First-principles data

Y₃In₂Ga₃O₁₂ garnet / HSE06 / unit cell volume 1989 Å³ / number of atoms in the cell 160 / volume per atom 12.43 Å³
In₆AsO₁₂ in R3̄ / r2SCAN / unit cell volume (hexagonal axes) 680.6 Å³ / number of atoms in the cell 57 / volume per atom 11.94 Å³
vacancy-ordered double perovskite Cs₂SnBr₆ in Fm3̄m / PBEsol / unit cell volume 1262 Å³ / number of formula units Z 4 / volume per atom 35.06 Å³
Th4Si3S in I4/mmm / r2SCAN+rVV10 / unit cell volume (Z = 2) 424.2 Å³
CsCdTlF₄ in I4mm / r2SCAN+D3(BJ) / unit cell volume 278.1 Å³ / number of atoms in the cell 14 / volume per atom 19.87 Å³
KGeSb in P3m1 / vdW-DF3-opt2 / unit cell volume (3 atoms) 93.61 Å³
Sc₄CSeS₂ in F222 / PBEsol / unit cell volume 536.2 Å³ / number of formula units Z 4 / volume per atom 16.76 Å³
Cu₂MoTe₄ in I4̄2m / r2SCAN+rVV10 / unit cell volume (14 atoms) 388.0 Å³ / volume per atom 27.72 Å³
In2BiSe in R-3m / HSE06 / unit cell volume (hexagonal axes, 12 atoms) 332.3 Å³
Sc₂Y in I4/mmm / optB88-vdW / unit cell volume 159.4 Å³ / number of atoms in the cell 6
InGaN₂ in P3m1 / r2SCAN / unit cell volume 54.03 Å³ / number of formula units Z 1 / volume per atom 13.51 Å³
Li₂PdAl in F4̄3m / MACE-MPA-0 (machine-learned potential) / unit cell volume 226.3 Å³ / number of formula units Z 4 / volume per atom 14.15 Å³
K₂AuH₅ in I4mm / r2SCAN / unit cell volume 275.4 Å³ / number of atoms in the cell 16
Al₄C₂SSe in I4̄ / HSE06 / unit cell volume 252.1 Å³ / number of formula units Z 2 / volume per atom 15.76 Å³
LiSc₂OsO₆ in P2₁/c / PBEsol / unit cell volume 208.3 Å³ / number of formula units Z 2 / volume per atom 10.41 Å³
La₂Ni₂O₅ in P4/mmm / r2SCAN+U / unit cell volume 111.9 Å³ / number of formula units Z 1
Sc₂V₃C₅ in C2/m / PBE / unit cell volume (Z = 2) 203.4 Å³
NbTi₂TeSe₅ in Cm / r2SCAN+rVV10 / unit cell volume (Z = 2) 425.6 Å³ / volume per atom 23.65 Å³
ZrRuCoGa in F4̄3m / r2SCAN / unit cell volume 231.8 Å³ / number of atoms in the cell 16
LaYCrO₆ in P2/c / r2SCAN / unit cell volume (36 atoms) 476.6 Å³
CdNiPd₂O₆ in Cmmm / r2SCAN+U / unit cell volume 219.6 Å³ / number of formula units Z 2
Mn₂SnS₄ in Cmmm / r2SCAN / unit cell volume (Z = 2) 281.5 Å³
BaNi4O8 in R-3m / PBEsol / unit cell volume (hexagonal axes, Z = 3) 514.5 Å³
VCuAl₂ in P4/mmm / r2SCAN / unit cell volume 54.48 Å³ / number of formula units Z 1